First-principles data

Crystal  Theory  Remark  Result
SiO2 (001) (P41212) on Sr4As2O (001) (I4/mmm)  r²SCAN+rVV10  -  interfacial work of separation 2.91 J/m²; shortest interatomic distance across the interface 2.27 angstrom; interface dipole barrier 2.07 eV
Ta (110) (Im-3m) on CdS (110) (F-43m)  r²SCAN+rVV10  this method failed a lab check: work of separation  interfacial work of separation 2.50 J/m²
Al (111) (Fm-3m) on NbO2 (101) (I41/a)  r²SCAN+rVV10  this method failed a lab check: work of separation  interfacial work of separation 1.14 J/m²
AlGaAs2 (100) (P-4m2) [zincblende (110)] on BAs (110) (F-43m)  r²SCAN+rVV10  -  interfacial work of separation 1.13 J/m²; shortest interatomic distance across the interface 2.05 angstrom; interface dipole barrier -0.55 eV
F-43m GaN(111)A on P63/mmc InGaO3(0001), fit 2  r²SCAN+rVV10  -  interfacial work of separation 2.63 J/m²; shortest interatomic distance across the interface 1.78 angstrom; interface dipole barrier -0.238 eV
In(101) on YPO4(100) (zircon structure)  r²SCAN+rVV10  this method failed a lab check: a work of adhesion's change between two substrates  interfacial work of separation 0.470 J/m²; work of adhesion (lesser of the work of separation and twice the metal surface energy) 0.474 J/m²; equilibrium contact angle 94.8 °
CaO2 (001) (I4/mmm) on AlN (11-20) (P63mc)  r²SCAN+rVV10  -  interfacial work of separation 1.14 J/m²; shortest interatomic distance across the interface 1.55 angstrom; interface dipole barrier -1.20 eV
NbN (100) (Fm-3m) on BaS (100) (Fm-3m), lattice match 2  r²SCAN+rVV10  this method failed a lab check: work of separation  interfacial work of separation 0.714 J/m²
Ga2O3 (100) (C2/m) on CuCrO2 (1-102) (R-3m)  r²SCAN+rVV10  -  interfacial work of separation 1.96 J/m²; shortest interatomic distance across the interface 1.95 angstrom; interface dipole barrier 0.139 eV
HfGeTe4 (010) (Cmc21) on IrP3 (110) (Im-3)  r²SCAN+rVV10  -  interfacial work of separation 0.75 J/m²; shortest interatomic distance across the interface 2.59 angstrom; interface dipole barrier 0.22 eV
Cr (110)/Si-terminated Ti3SiC2 (0001) stack  r²SCAN+rVV10  this method failed its lab check  interfacial work of separation 3.91 J/m²; work of adhesion (lesser of the work of separation and twice the metal surface energy) 3.91 J/m²
SrSe (100) (Fm-3m) on AlInP2 (100) (P-4m2) [zincblende (110)]  r²SCAN+rVV10  -  interfacial work of separation 0.42 J/m²; shortest interatomic distance across the interface 2.48 angstrom; interface dipole barrier -1.43 eV
R-3m Ba3P2O8(0001) on P63/mmc MoS2(0001)  r²SCAN+rVV10  -  interfacial work of separation 0.33 J/m²; shortest interatomic distance across the interface 3.48 angstrom; interface dipole barrier -0.43 eV
BiOBr (001) (P4/nmm) on SrTiO3 (100) (Pm-3m), lattice match 2  r²SCAN+rVV10  -  interfacial work of separation 0.326 J/m²; shortest interatomic distance across the interface 3.13 angstrom
MgSiN2 (010) (Pna21) on CaSb2O6 (10-12) (P-31m)  r²SCAN+rVV10  -  interfacial work of separation 2.07 J/m²; shortest interatomic distance across the interface 1.73 angstrom; interface dipole barrier 0.46 eV
Co2FeAl (100) (Fm-3m) on SrSnO3 (010) (Pnma)  r²SCAN+rVV10  this method failed a lab check: work of separation  interfacial work of separation 2.66 J/m²
CuS2 (100) (Pa-3) on Mo2N (001) (I41/amd)  r²SCAN+rVV10  -  interfacial work of separation 2.60 J/m²; shortest interatomic distance across the interface 2.41 angstrom; V_CPD 1.68 eV
Nb (110) (Im-3m) on Sb2S3 (100) (Pnma)  r²SCAN+rVV10  this method failed a lab check: work of separation  interfacial work of separation 2.60 J/m²
Pd3S (001) (Cmcm) on Nb3Te (110) (Pm-3n)  r²SCAN+rVV10  -  interfacial work of separation 5.12 J/m²; shortest interatomic distance across the interface 2.50 angstrom
Pd3S (001) (Cmcm) on HfW2 (110) (Fd-3m)  r²SCAN+rVV10  -  interfacial work of separation 5.08 J/m²; shortest interatomic distance across the interface 2.39 angstrom; V_CPD 0.890 eV
Ti5Si4 (001) (P41212) on BPO4 (100) (I-4)  r²SCAN+rVV10  this method failed a lab check: work of separation  interfacial work of separation 1.17 J/m²
Nb2B3 (010) (Cmcm) on KLaO2 (0001) (R-3m)  r²SCAN+rVV10  this method failed a lab check: work of separation  interfacial work of separation 0.256 J/m²
Cmcm NiB(010) on Pbam Ca2SnO4(111)  r²SCAN+rVV10  this method failed a lab check: work of separation  interfacial work of separation 1.04 J/m²
Fm-3m CaF2(111) on Fm-3m RbBr(100)  r²SCAN+rVV10  -  interfacial work of separation 0.243 J/m²; shortest interatomic distance across the interface 2.91 angstrom; interface dipole barrier 0.572 eV